Crystal & Space group & Method & rms electron velocity at the Fermi level [10⁵ m/s] & Intraband plasma frequency for a-axis polarisation [eV] & Plasma frequency for light polarized along b [eV] & Plasma frequency ω_p along c [eV] \\
\hline
HfSbZr & P4/nmm & r2SCAN & 5.04 & 4.48 & 4.48 & 2.29 \\